Within r2SCAN meta-GGA, monoclinic Mg<sub>3</sub>AuGa<sub>3</sub> [C2/m, No. 12] is found to have a calculated band gap in the presence of spin-orbit coupling of 0.00 eV.

Within HSE06 hybrid DFT, monoclinic CsBiN [C2/m, No. 12] is found to have a calculated band gap in the presence of spin-orbit coupling of 0.00 eV.

Y5Sb4Se [I4/mmm] was studied in r²SCAN+rVV10, where its calculated band gap in the presence of spin-orbit coupling equals 0.00 eV.

Within r2SCAN meta-GGA, monoclinic CuAuO<sub>2</sub> [C2/m, No. 12] is found to have a calculated band gap in the presence of spin-orbit coupling of 0.00 eV.

rhombohedral Sr<sub>2</sub>Cu<sub>5</sub>Au<sub>12</sub> [R-3m, No. 166] was studied in r2SCAN meta-GGA, where its calculated band gap in the presence of spin-orbit coupling equals 0.00 eV.

tetragonal BaAg<sub>2</sub>SbAs [P4/nmm, No. 129] was studied in r²SCAN+rVV10, where its calculated band gap in the presence of spin-orbit coupling equals 0.00 eV.

Within HSE06 hybrid DFT, trigonal Ba<sub>24</sub>Rh(BO<sub>3</sub>)<sub>8</sub>P<sub>7</sub> [P-3m1, No. 164] is found to have a calculated band gap in the presence of spin-orbit coupling of 2.08 eV.

tetragonal Sr<sub>2</sub>SbAs<sub>2</sub> [P4/mbm, No. 127] was studied in r²SCAN+rVV10, where its calculated band gap in the presence of spin-orbit coupling equals 0.00 eV.

Within r2SCAN meta-GGA, tetragonal Fe<sub>2</sub>IrGa [P4/mmm, No. 123] is found to have a calculated band gap in the presence of spin-orbit coupling of 0.00 eV.

Within r2SCAN meta-GGA, Hf5AuSb3 [P63/mcm] is found to have a calculated band gap in the presence of spin-orbit coupling of 0.00 eV.

Within r2SCAN meta-GGA, trigonal ScAgAu<sub>2</sub>Al<sub>2</sub> [P-3m1, No. 164] is found to have a calculated band gap in the presence of spin-orbit coupling of 0.00 eV.

monoclinic Pt<sub>2</sub>Bi<sub>2</sub>Te [P2<sub>1</sub>/m, No. 11] was studied in HSE06 hybrid DFT, where its calculated band gap in the presence of spin-orbit coupling equals 0.00 eV.

I₃IrY₃ [#11] was studied in HSE06 hybrid DFT, where its calculated band gap in the presence of spin-orbit coupling equals 0.00 eV.

Within HSE06 hybrid DFT, a random alloy of Sr<sub>0.486</sub>Ba<sub>0.514</sub>O<sub>2</sub> [I4/mmm, No. 139] is found to have a calculated band gap in the presence of spin-orbit coupling of 4.42 eV and a calculated band gap bowing parameter of -0.76 eV.

Within HSE06 hybrid DFT, monoclinic Pd<sub>3</sub>Bi<sub>2</sub>Sb<sub>2</sub> [C2/m, No. 12] is found to have a calculated band gap in the presence of spin-orbit coupling of 0.00 eV.

Within r2SCAN meta-GGA, TiNbSnB [P-6m2] is found to have a calculated band gap in the presence of spin-orbit coupling of 0.00 eV.